With PET-OMat-S (machine-learned potential), we obtain for tellurium in C2/m, monoclinic a cell volume V of 201.6 Å³ and a number of atoms in the cell of 6.
Calculations on ScGe2SbTe5 in P3m1 with rev-vdW-DF2 yield a cell volume V (9 atoms) of 262.4 Å³.